Calculated properties

With r²SCAN+rVV10, we obtain for Ac$_{2}$SiCl$_{2}$ in #164 an energy above hull of 0.0 meV/atom, a cohesive energy of 4.93 eV/atom, a density of 5.86 g/cm³ and a formation energy with spin-orbit coupling of -1.902 eV/atom.
Calculations on CeMnCl$_{6}$ in #12 with r²SCAN+U+rVV10 yield an energy above hull of 43 meV/atom and a density of 3.18 g/cm³.
With r2SCAN, we obtain for Tl2PbZnF6 in R-3 an energy above hull of 34 meV/atom, a cohesive energy of 3.66 eV/atom, a density of 7.71 g/cm³ and a formation energy with spin-orbit coupling of -2.212 eV/atom.
With r2SCAN, we obtain for LaScIrO$_{6}$ in #163 an energy above hull of 20 meV/atom, a cohesive energy of 6.02 eV/atom, a density of 6.26 g/cm³, a formation energy with spin-orbit coupling of -2.458 eV/atom and a cohesive energy with spin-orbit coupling of 5.94 eV/atom.
With r²SCAN+rVV10, we obtain for C$_{20}$H$_{14}$BN in #4 an energy above hull of 192 meV/atom, a cohesive energy of 5.51 eV/atom and a density of 1.39 g/cm³.
Calculations on C$_{13}$H$_{14}$OS in #2 with r²SCAN+rVV10 yield an energy above hull of 139 meV/atom, a cohesive energy of 4.89 eV/atom and a density of 1.37 g/cm³.
With r²SCAN+rVV10, we obtain for GdPuBr$_{6}$ in #5 an energy above hull of 40 meV/atom, a cohesive energy of 4.10 eV/atom, a density of 5.09 g/cm³ and a formation energy with spin-orbit coupling of -1.972 eV/atom.
With r2SCAN, we obtain for K$_{5}$BiO$_{5}$ in #15 an energy above hull of 0.0 meV/atom, a cohesive energy of 3.31 eV/atom, a density of 3.74 g/cm³ and a formation energy with spin-orbit coupling of -1.384 eV/atom.
With r²SCAN+rVV10, we obtain for LiSr$_{2}$PaS$_{5}$ in #36 an energy above hull of 21 meV/atom, a cohesive energy of 5.13 eV/atom, a density of 4.40 g/cm³ and a formation energy with spin-orbit coupling of -2.053 eV/atom.
With r²SCAN+U, we obtain for BaMn(SO$_{4}$)$_{2}$ in #150 an energy above hull of 18 meV/atom and a density of 3.69 g/cm³.
Calculations on Na2Si2O5 in P21/c with r2SCAN yield an energy above hull of 6 meV/atom, a cohesive energy of 5.58 eV/atom and a density of 2.49 g/cm³. In the lab, it shows a density of 2.48 g/cm³ (natrosilite (β), measured specific gravity).
With r2SCAN, we obtain for NaSrBiO$_{3}$ in #11 an energy above hull of 53 meV/atom, a cohesive energy of 4.23 eV/atom, a density of 6.26 g/cm³ and a formation energy with spin-orbit coupling of -1.880 eV/atom.
Calculations on Ba$_{2}$RuO$_{5}$ in #107 with r2SCAN yield an energy above hull of 106 meV/atom, a cohesive energy of 5.13 eV/atom and a density of 5.43 g/cm³.
With r²SCAN+rVV10, we obtain for Sn(SCN)F in Pnma an energy above hull of 247 meV/atom, a cohesive energy of 4.64 eV/atom, a density of 3.35 g/cm³ and a formation energy with spin-orbit coupling of -0.646 eV/atom.
With r²SCAN+rVV10, we obtain for InZrI6 in C2 an energy above hull of 27 meV/atom, a cohesive energy of 3.03 eV/atom, a density of 5.00 g/cm³ and a formation energy with spin-orbit coupling of -0.847 eV/atom.
With r²SCAN+rVV10, we obtain for SrAg$_{2}$PdCl$_{6}$ in #1 an energy above hull of 59 meV/atom, a cohesive energy of 3.36 eV/atom and a density of 4.37 g/cm³.
With r²SCAN+rVV10, we obtain for RbCoNpSe$_{3}$ in #11 an energy above hull of 31 meV/atom, a cohesive energy of 4.41 eV/atom, a density of 5.90 g/cm³ and a formation energy with spin-orbit coupling of -1.254 eV/atom.
Calculations on Cs$_{6}$Au$_{3}$Br$_{2}$Cl in #12 with r²SCAN+rVV10 yield an energy above hull of 78 meV/atom, a cohesive energy of 2.86 eV/atom, a density of 4.83 g/cm³ and a formation energy with spin-orbit coupling of -1.126 eV/atom.
Calculations on Pb4Gd3BiO14 in R-3m with r2SCAN yield an energy above hull of 3 meV/atom, a cohesive energy of 4.96 eV/atom, a density of 9.18 g/cm³ and a formation energy with spin-orbit coupling of -1.922 eV/atom.
With r2SCAN, we obtain for NaInAs$_{2}$O$_{7}$ in #15 an energy above hull of 0.0 meV/atom, a cohesive energy of 4.29 eV/atom and a density of 4.51 g/cm³.
Calculations on KClO3 phase II in R3m with r2SCAN yield an energy above hull of 112 meV/atom, a cohesive energy of 2.93 eV/atom and a density of 2.51 g/cm³. Experimentally, KClO3 (monoclinic, P21/m) has a density of 2.32 g/cm³.
Calculations on Sr$_{5}$Si$_{2}$N$_{6}$ in #15 with r2SCAN yield an energy above hull of 0.0 meV/atom, a cohesive energy of 4.82 eV/atom and a density of 4.45 g/cm³.
Calculations on Tl$_{4}$GaBr$_{5}$ in #139 with r²SCAN+rVV10 yield an energy above hull of 80 meV/atom, a cohesive energy of 2.81 eV/atom, a density of 6.15 g/cm³ and a formation energy with spin-orbit coupling of -0.755 eV/atom.
Calculations on Ba$_{6}$Sr$_{2}$Ca in #11 with r2SCAN yield an energy above hull of 0.0 meV/atom, a cohesive energy of 2.04 eV/atom and a density of 3.12 g/cm³.
With r²SCAN+U, we obtain for gammaII-Li$_{2}$MnSiO$_{4}$ an energy above hull of 0.0 meV/atom and a density of 3.16 g/cm³.
With r2SCAN, we obtain for NaBH4 in Pnma an energy above hull of 0.0 meV/atom, a cohesive energy of 3.15 eV/atom and a density of 1.18 g/cm³. As measured, NaBH4 (Fm-3m) has a density of 1.07 g/cm³.
Calculations on C16H22CdN4O8 in P-1 with r²SCAN+rVV10 yield an energy above hull of 173 meV/atom, a cohesive energy of 4.69 eV/atom and a density of 1.82 g/cm³.
With r²SCAN+U, we obtain for CuMn$_{2}$(PO$_{4}$)$_{3}$ in #2 an energy above hull of 50 meV/atom and a density of 3.66 g/cm³.
Calculations on NaAgSnSe$_{3}$ in #11 with r²SCAN+rVV10 yield an energy above hull of 41 meV/atom, a cohesive energy of 3.22 eV/atom, a density of 5.41 g/cm³ and a formation energy with spin-orbit coupling of -0.573 eV/atom.
With r2SCAN, we obtain for Na$_{5}$P$_{3}$O$_{10}$ in #15 an energy above hull of 0.0 meV/atom, a cohesive energy of 4.86 eV/atom and a density of 2.64 g/cm³. Measurements on Na5P3O10 (phase not stated) find a density of 2.52 g/cm³.
Calculations on Rb3Cd2FeCl9 in C2/m with r²SCAN+U+rVV10 yield an energy above hull of 21 meV/atom and a density of 3.57 g/cm³.
Calculations on K$_{3}$TlBr$_{6}$ in #14 with r²SCAN+rVV10 yield an energy above hull of 4 meV/atom, a cohesive energy of 2.83 eV/atom, a density of 3.91 g/cm³ and a formation energy with spin-orbit coupling of -1.422 eV/atom.